GaAs, +3.6% uniaxial strain along [111], other dimensions held by SG4 (remark: doubtful: the gap is so narrow that the bands may be crossed or inverted) → theoretical smallest direct gap 0.141 eV; vs measured: unstrained GaAs (zincblende, F-43m): band gap = 1.43 eV
ZnTe, -1.2% uniaxial strain along [001] by LDA → theoretical smallest direct gap 1.317 eV; vs measured: unstrained ZnTe (zincblende, F-43m): band gap = 2.3 eV
monoclinic CsLiMgO2 in C2/m by GW (G₀W₀@PBEsol) → theoretical smallest direct gap 5.409 eV
rhombohedral ordered Cd0.5Hg0.25Zn0.25S in R3m by Hartree-Fock → theoretical smallest direct gap 7.897 eV
orthorhombic IrSbTe in Pca21 by HSE06 → theoretical smallest direct gap 1.387 eV
trigonal Na2PtC6N6 in P-31m, +1% biaxial strain in the (0001) plane by HSE06 → theoretical smallest direct gap 7.279 eV, energy relative to the unstrained cell 0.096 meV/atom, mean in-plane stress, positive in tension 0.212 GPa
trigonal RbCuGeF6 in P312 by HSE06 → theoretical smallest direct gap 3.107 eV
tetragonal BaPbCl4 in P4/mmm, (101) slab, 12.2 Å film by HSE06 → theoretical smallest direct gap 4.577 eV